crystal & symmetry & case & method & remark & maximum electron drift velocity (T = 600 K) [10⁷ cm/s] & applied field at 600 K needed to bring electrons to 90% of their highest drift velocity [kV/cm] & electron peak-velocity field at 600 K [kV/cm] & electron drift velocity reduction from E$_{peak}$ to 2E_peak (T = 600 K) [%] & v$_{drift}$ (electrons, F = 100 kV/cm, T = 600 K) [10⁷ cm/s] & mean electron energy ⟨E⟩ (F = 100 kV/cm, T = 600 K) [eV] \\
\hline
MgGeAs$_{2}$ & I-42d & bands: hse06, direction: fastest, kelvin: 600, field: 100, length: 50, height: 0.574 & ensemble Monte Carlo (on r2SCAN's valleys corrected by HSE06, with an input set by hand) & with an input chosen by hand & 1.053 & 9.1 & 13 & 35 & 0.28 & 0.638 \\